Computed values

monoclinic C18H20N2 [P21/c] | r²SCAN+rVV10 | electron density-of-states effective mass 5.6 mₑ | N_c at 300 K 3.3e+20 per cm³ | splitting between the lowest and second-lowest conduction bands 0.00 eV | hole effective mass m_p* 4.7 mₑ | hole DOS mass m_dh 6.0 mₑ | effective density of states in the valence band at 300 K 3.7e+20 per cm³
Ag2NCl3 [C2/m] | r²SCAN+rVV10 | electron density-of-states effective mass 4.3 mₑ | N_c at 300 K 2.2e+20 per cm³ | splitting between the lowest and second-lowest conduction bands 3.09 eV | hole effective mass m_p* 1.8 mₑ | hole DOS mass m_dh 4.1 mₑ | effective density of states in the valence band at 300 K 2.1e+20 per cm³
tetragonal rubidium potassium magnesium arsenide RbKMg2As2 [P4mm] | r²SCAN+rVV10 | electron density-of-states effective mass 0.17 mₑ | N_c at 300 K 1.8e+18 per cm³ | splitting between the lowest and second-lowest conduction bands 0.47 eV | hole effective mass m_p* 0.81 mₑ | hole DOS mass m_dh 2.4 mₑ | effective density of states in the valence band at 300 K 9.5e+19 per cm³
TeSeO [P21/m] | r²SCAN+rVV10 | electron density-of-states effective mass 0.66 mₑ | N_c at 300 K 1.3e+19 per cm³ | splitting between the lowest and second-lowest conduction bands 0.35 eV | hole effective mass m_p* 0.81 mₑ | hole DOS mass m_dh 1.2 mₑ | effective density of states in the valence band at 300 K 3.4e+19 per cm³